Computed values

[r²SCAN] Ca4MgAg5 [No. 123]: compression modulus = 44 GPa
[r²SCAN] SrPd2SbAs [I4/mmm]: compression modulus = 87 GPa
[r²SCAN+rVV10] NaAg3TiTe4 [No. 215]: compression modulus = 32 GPa
[PBE+D3] Mg10Si3O14(OH)4 [No. 34]: compression modulus = 145 GPa [experiment: Mg10Si3O14(OH)4 (superhydrous phase B, Pnnm): bulk modulus 132.2 GPa (300 K, Birch-Murnaghan fit, pressure derivative fixed at 5.8, in situ X-ray diffraction)]
[r²SCAN] CsAu(SeO4)2 [No. 12]: compression modulus = 24 GPa
[PBEsol] Ca2Mg3Y [No. 123]: compression modulus = 31 GPa
[r²SCAN] BaNb2N4 [Cc]: compression modulus = 36 GPa
[r²SCAN+rVV10] BaY2Se4 [No. 63]: compression modulus = 57 GPa
[PBEsol] Rb2TlAs [Amm2], on the lattice of Cs2TlAs: compression modulus = 9 GPa
[HSE06] W3Ni2 [No. 12]: compression modulus = 289 GPa
[r²SCAN] Ta3S2 [No. 39]: compression modulus = 129 GPa
[PET-OMAD-S (machine-learned potential)] LaAuGa2 [R-3m]: compression modulus = 77 GPa
[PET-OMat-S (machine-learned potential)] Cu3Se2 [Cmcm]: compression modulus = 91 GPa
[r²SCAN] Fe2GaCrO6 [No. 8]: compression modulus = 172 GPa
[rev-vdW-DF2] HfTeHBr [No. 160]: compression modulus = 41 GPa
[r²SCAN] Sr2Cu2SbP [No. 187]: compression modulus = 61 GPa